Within DFT-r2SCAN, LiIr2 (space group #227) is found to have a unit cell volume (24 atoms) of 383.5 Å³ and a volume per atom of 15.98 Å³. BaSn2Br6 (space group #162) was studied in HSEsol, where its cell volume (Z = 1) equals 338.4 Å³. La4FeCuCo2Ge8 (space group #8) was studied in DFT-PBEsol, where its cell volume equals 605.0 Å³ and its number of atoms in the cell equals 32. SrPtGe3 (space group #42) was studied in SevenNet-l3i5 (machine-learned potential), where its volume of the conventional unit cell equals 426.4 Å³ and its number of atoms in the cell equals 20. TiCuAl2 (space group #166) was studied in DFT-r2SCAN, where its unit cell volume (hexagonal axes, Z = 6) equals 362.3 Å³ and its volume per atom equals 15.10 Å³. Within DFT-r2SCAN, Hf3Al3C5 (space group #194) is found to have a cell volume V of 261.4 Å³ and a number of formula units Z of 2. Within DFT-HSE06, La2ZrO5 (space group #62) is found to have a volume of the unit cell (Z = 4) of 497.6 Å³. Within r2SCAN+rVV10, Zr4Co2In5 (space group #10) is found to have a unit cell volume (Z = 1) of 220.4 Å³. TiWBe2 (space group #225) was studied in DFT-PBEsol, where its cell volume (16 atoms) equals 191.2 Å³ and its volume per atom equals 11.95 Å³. Within DFT-HSE06, NpS2 (space group #129) is found to have a unit cell volume of 124.4 Å³, a number of atoms in the cell of 6 and a volume per atom of 20.73 Å³. Li2AuAlAs2 (space group #160) was studied in MACE-MPA-0 (machine-learned potential), where its volume of the unit cell (hexagonal axes, Z = 3) equals 338.8 Å³. Within DFT-PBEsol, TiTaN2 (space group #123) is found to have a conventional cell volume of 39.81 Å³, a number of formula units Z of 1 and a volume per atom of 9.953 Å³. GePb2C2Sn (space group I-4m2) was studied in DFT-PBEsol, where its unit cell volume equals 259.7 Å³ and its number of formula units Z equals 2. Within PW91, cubic perovskite PbSnO3 (space group #221) is found to have a cell volume of 69.37 Å³ and a number of atoms in the cell of 5. Within GAM, KBaTi2O6 (space group #225) (remark: doubtful) is found to have a cell volume V of 518.4 Å³ and a number of atoms in the cell of 40. Within DFT-r2SCAN, Ca2Ni7 (space group #166) is found to have a cell volume (hexagonal axes, 54 atoms) of 751.7 Å³ and a volume per atom of 13.92 Å³. ScPt2Ag (space group #225) was studied in DFT-PBE, where its cell volume V equals 274.4 Å³ and its number of formula units Z equals 4. Within DFT-HSE06, AlS (space group #160) is found to have a unit cell volume (hexagonal axes) of 294.0 Å³, a number of formula units Z of 6 and a volume per atom of 24.50 Å³. Rb4IO6 (space group R-3c) was studied in DFT-r2SCAN, where its unit-cell volume (hexagonal axes, Z = 6) equals 1339 Å³ and its volume per atom equals 20.29 Å³. La5Pb3 (space group P63/mcm) was studied in DFT-PBE, where its volume of the unit cell (16 atoms) equals 568.2 Å³ and its volume per atom equals 35.51 Å³. Within DFT-HSE06, CuO2 (space group Immm) is found to have a cell volume (Z = 4) of 124.0 Å³. InMnF3 (space group #40) was studied in DFT-PBEsol (remark: not the ground state; doubtful: it relaxed to a cell whose proportions differ from the given one's by over 8%), where its volume of the unit cell (Z = 4) equals 360.0 Å³. PtTiGeSi (space group #99) was studied in MACE-MPA-0 (machine-learned potential), where its volume of the unit cell equals 61.37 Å³ and its number of atoms in the cell equals 4. Within PET-OMAD-S (machine-learned potential), V2Mo (space group #139) is found to have a volume of the unit cell of 82.02 Å³ and a number of formula units Z of 2.